Task: estimate the r²SCAN result for Li2Mg2HgCd5 [P2_1/m].
Answer: volume of the conventional unit cell (20 atoms) 395.4 Å³

Q: What does r²SCAN give for W2IrRh [P4/mmm]?
A: The volume of the conventional unit cell is 59.35 Å³ and the number of atoms in the cell is 4.

Task: estimate the HSE06 result for Pt10NiPd [Cm] (remark: doubtful).
Answer: volume of the conventional unit cell (Z = 2) 362.8 Å³ and volume per atom 15.11 Å³

Task: estimate the PET-OMat-S (machine-learned potential) result for Ti3MoRu2 [P4/mmm].
Answer: volume of the conventional unit cell 90.09 Å³, number of atoms in the cell 6 and volume per atom 15.02 Å³